Calculated properties

* Tm7TiTa8C16 in P-1: r2SCAN, harmonic, at constant volume harmonic heat capacity at 298 K by r2SCAN 608 J/(mol K)
* Co4PdIn5 in P4/mmm: r2SCAN meta-GGA energy above hull 187 meV/atom, cohesive energy 3.47 eV/atom, states at Fermi level 0.45 per eV per atom, unenhanced Sommerfeld coefficient 10.6 mJ/(mol K²), density 9.67 g/cm³
* Ni14PtGe in Amm2: r2SCAN meta-GGA energy above hull 51 meV/atom, cohesive energy 4.70 eV/atom, states at Fermi level 1.04 per eV per atom, unenhanced Sommerfeld coefficient 39.0 mJ/(mol K²), density 10.19 g/cm³, formation energy with spin-orbit coupling -0.032 eV/atom
* VFe4Pd15 in P4/mmm: r2SCAN meta-GGA energy above hull 7 meV/atom, cohesive energy 4.42 eV/atom, states at Fermi level 0.52 per eV per atom, unenhanced Sommerfeld coefficient 24.6 mJ/(mol K²), density 10.78 g/cm³
* Hf4Bi3Te in Pmmn: r2SCAN+rVV10 energy above hull 0.0 meV/atom, cohesive energy 5.03 eV/atom, states at Fermi level 0.41 per eV per atom, unenhanced Sommerfeld coefficient 7.76 mJ/(mol K²), density 11.85 g/cm³, formation energy with spin-orbit coupling -0.424 eV/atom
* CaYCu4 in Immm: r2SCAN meta-GGA energy above hull 38 meV/atom, cohesive energy 3.77 eV/atom, states at Fermi level 0.58 per eV per atom, unenhanced Sommerfeld coefficient 8.16 mJ/(mol K²), density 5.65 g/cm³
* AgSnSiSe4 in I-4: r2SCAN+rVV10 energy above hull 120 meV/atom, cohesive energy 3.48 eV/atom, states at Fermi level 0.47 per eV per atom, unenhanced Sommerfeld coefficient 7.77 mJ/(mol K²), density 4.78 g/cm³, formation energy with spin-orbit coupling -0.296 eV/atom
* MoNbS2Se2 in Amm2: PBEsol+DMFT electronic heat capacity coefficient γ 7.728 mJ/(mol K²)
* Ba4GeI4 in C2/m: r2SCAN+rVV10 vibrational entropy (50 K) 116.1 J/(mol K), vibrational entropy (100 K) 242.1 J/(mol K), vibrational entropy (200 K) 388.8 J/(mol K), vibrational entropy (298 K) 476.1 J/(mol K), vibrational entropy (600 K) 632.7 J/(mol K), vibrational entropy (1000 K) 747.0 J/(mol K)
* Zr6GaSn in Pm-3: r2SCAN meta-GGA energy above hull 66 meV/atom, cohesive energy 5.38 eV/atom, states at Fermi level 0.89 per eV per atom, unenhanced Sommerfeld coefficient 16.72 mJ/(mol K²), density 7.07 g/cm³, formation energy with spin-orbit coupling -0.353 eV/atom
* W2Ni3Ir4 in C2/m: r2SCAN meta-GGA energy above hull 71 meV/atom, cohesive energy 6.68 eV/atom, states at Fermi level 0.92 per eV per atom, unenhanced Sommerfeld coefficient 19.53 mJ/(mol K²), density 18.14 g/cm³, formation energy with spin-orbit coupling -0.197 eV/atom
* LaRh2P2 in P4/nmm: r2SCAN meta-GGA vibrational entropy (50 K) 12.0 J/(mol K), vibrational entropy (100 K) 46.0 J/(mol K), vibrational entropy (200 K) 107.5 J/(mol K), vibrational entropy (298 K) 151.5 J/(mol K), vibrational entropy (600 K) 234.5 J/(mol K), vibrational entropy (1000 K) 297.5 J/(mol K)
* B37H32C31 glass (2.208 g/cc): r2SCAN+rVV10 (remark: a learned potential made the glass; the glass is under strong stress) vibrational entropy at 300 K 0.631 k_B per atom, zero-point energy 193 meV/atom
* ZrTiCr4 in P-3m1: r2SCAN meta-GGA energy above hull 153 meV/atom, cohesive energy 3.90 eV/atom, states at Fermi level 0.63 per eV per atom, unenhanced Sommerfeld coefficient 8.88 mJ/(mol K²), density 6.65 g/cm³
* TbWB4 in Pbam: r2SCAN meta-GGA isochoric heat capacity (50 K) 12.6 J/(mol K), isochoric heat capacity (100 K) 35.4 J/(mol K), isochoric heat capacity (200 K) 71.4 J/(mol K), isochoric heat capacity (298 K) 98.4 J/(mol K), isochoric heat capacity (600 K) 132.0 J/(mol K), isochoric heat capacity (1000 K) 142.8 J/(mol K)
* Sr2ScAlS5 in Cmc2_1: r2SCAN meta-GGA vibrational entropy (50 K) 22.5 J/(mol K), vibrational entropy (100 K) 79.2 J/(mol K), vibrational entropy (200 K) 184.5 J/(mol K), vibrational entropy (298 K) 261.9 J/(mol K), vibrational entropy (600 K) 410.4 J/(mol K), vibrational entropy (1000 K) 522.9 J/(mol K)